Simulation summary

- Cr3Lu5O12 [P2_1/c]: r²SCAN+U largest atomic moment 2.39 μB, magnetisation 0.00 T, lead of parallel spins over the best other order -15 meV per magnetic atom
- Fe2NaO3 [C2/m]: r²SCAN+U largest atomic moment 3.91 μB, magnetisation 0.18 T, lead of parallel spins over the best other order -57 meV per magnetic atom
- Ti2Bi2Po2S3 [P-6m2]: rev-vdW-DF2 largest atomic moment 0.45 μB, magnetisation 0.00 T, size of the spin polarisation at Fermi level 0.0 %, lead of parallel spins over the best other order -17 meV per magnetic atom
- RhSc2Br2 [P-3m1]: r²SCAN+rVV10 largest atomic moment 0.12 μB, magnetisation 0.05 T, size of the spin polarisation at Fermi level 44 %, lead of parallel spins over the best other order 8 meV per magnetic atom
- MnCrF3 [Pm-3m]: r²SCAN+U largest atomic moment 4.50 μB, magnetisation 0.00 T, size of the spin polarisation at Fermi level 0.0 %, lead of parallel spins over the best other order -14 meV per magnetic atom
- Pd3Sr2O4Cl2 [I4/mmm]: r²SCAN largest atomic moment 0.07 μB, magnetisation 0.02 T, size of the spin polarisation at Fermi level 50 %, lead of parallel spins over the best other order 1 meV per magnetic atom
- CrNdSrO4 [I4mm]: r²SCAN+U (remark: 4f moments left out) largest atomic moment 2.32 μB, magnetisation 0.00 T, lead of parallel spins over the best other order -82 meV per magnetic atom
- SrCdMn2O6 [C2221]: r²SCAN+U largest atomic moment 2.55 μB, magnetisation 0.00 T, lead of parallel spins over the best other order -29 meV per magnetic atom
- Cr3COF3 [Imm2]: r²SCAN+rVV10 (remark: the magnetic order is undecided) largest atomic moment 2.53 μB, magnetisation 0.41 T, lead of parallel spins over the best other order -140 meV per magnetic atom
- SnTi3 [Fm-3m]: r²SCAN largest atomic moment 1.30 μB, magnetisation 0.31 T, size of the spin polarisation at Fermi level 35 %, lead of parallel spins over the best other order 109.6 meV per magnetic atom
- MnGa2O4 (manganese gallium oxide) [Fd-3m]: r²SCAN+U largest atomic moment 4.05 μB, magnetisation 0.00 T, lead of parallel spins over the best other order -24 meV per magnetic atom [lab value: ordered moment = 3.6 μB (cubic, for Mn, 4.2 K)]
- Mo2CuRb2Br9 [R3m]: r²SCAN largest atomic moment 1.89 μB, magnetisation 0.00 T
- Pt3CoO6 [Cmmm]: r²SCAN+U largest atomic moment 2.66 μB, magnetisation 0.00 T, lead of parallel spins over the best other order -4 meV per magnetic atom
- BaMnO4 (barium manganate(VI)) [I4_1/a]: r²SCAN+U largest atomic moment 0.84 μB, magnetisation 0.13 T, size of the spin polarisation at Fermi level 100 %, lead of parallel spins over the best other order 1 meV per magnetic atom
- VTaO4 [Pnc2]: r²SCAN+rVV10 (remark: the magnetic order is undecided) largest atomic moment 1.54 μB, magnetisation 0.36 T, lead of parallel spins over the best other order 0.0 meV per magnetic atom
- Sn2Fe6ScGe2 [R-3m]: r²SCAN largest atomic moment 2.69 μB, magnetisation 0.00 T, size of the spin polarisation at Fermi level 0.0 %, lead of parallel spins over the best other order -30 meV per magnetic atom
- Hf2Fe3Co3B4 [P6/mmm]: r²SCAN largest atomic moment 1.77 μB, magnetisation 0.00 T, size of the spin polarisation at Fermi level 0.0 %, lead of parallel spins over the best other order -15 meV per magnetic atom
- V2Cs3Br7 [Cmmm]: r²SCAN+U largest atomic moment 2.54 μB, magnetisation 0.00 T, lead of parallel spins over the best other order -96 meV per magnetic atom
- Be4Co [P-3m1]: r²SCAN (remark: the magnetic order is undecided) largest atomic moment 1.75 μB, magnetisation 0.46 T, size of the spin polarisation at Fermi level 46 %, lead of parallel spins over the best other order 1 meV per magnetic atom
- ZnFeCsP2 [P2_1/c]: GGA-PBE largest atomic moment 2.53 μB, magnetisation 0.00 T, lead of parallel spins over the best other order -274 meV per magnetic atom
- Sn2Mn4La [P4/nmm]: r²SCAN largest atomic moment 4.00 μB, magnetisation 0.30 T, size of the spin polarisation at Fermi level 2 %, lead of parallel spins over the best other order -144 meV per magnetic atom
- Sc2FeAlSi [C2/m]: r²SCAN largest atomic moment 2.33 μB, magnetisation 0.00 T, size of the spin polarisation at Fermi level 0.0 %, lead of parallel spins over the best other order -33 meV per magnetic atom
- Ni2Po2Cl [I4/mmm]: r²SCAN (remark: the magnetic order is undecided) largest atomic moment 0.36 μB, magnetisation 0.00 T, size of the spin polarisation at Fermi level 0.0 %, lead of parallel spins over the best other order -2 meV per magnetic atom
- Ir2CrO6 [P4_2/mnm]: r²SCAN+U largest atomic moment 2.26 μB, magnetisation 0.00 T, size of the spin polarisation at Fermi level 0.0 %, lead of parallel spins over the best other order -41.8 meV per magnetic atom